First-principles data

Y3Co2Cu in P4/mmm by r2SCAN (remark: metallic, and in good metals electrons carry most of the heat) => B/G ratio 1.75, longitudinal wave speed cL 4.59 km/s, shear-wave speed cs 2.61 km/s, vm 2.90 km/s, TD 319 K, minimum lattice thermal conductivity 0.74 W/(m·K)
SrCa2Se3 in P-3m1, Sr vacancy by r2SCAN+rVV10 with HSE06 band edges => ε(−/2−) − Ev 0.82 eV, Ec − ε(−/2−) 2.15 eV
Sc3As2Te in P63/mmc by r2SCAN => electronic density of states at the Fermi level N(EF) 0.30 per eV per atom
Cs2Sn2SeS2 in C2/m by r2SCAN+rVV10 => Se-site Vzz 37.6 ×10²¹ V/m², asymmetry parameter η of the Se EFG tensor 0.24, S-site Vzz -7.37 ×10²¹ V/m², asymmetry parameter η of the S EFG tensor 0.90, S quadrupolar coupling constant CQ (absolute value) 12.4 MHz, highest ν_NQR(S) 6.96 MHz